DFT results

crystal & symmetry & experiment & theory & calculated VBM–CBM gap [eV] \\
\hline
CH7N7O4 & Pc & - & HSE06+D3 & 3.84 \\
tetragonal zinc(II) selenide & #136 & ZnSe (F-43m): band gap 2.67 eV (300 K, direct) & HSE06 & 2.57 \\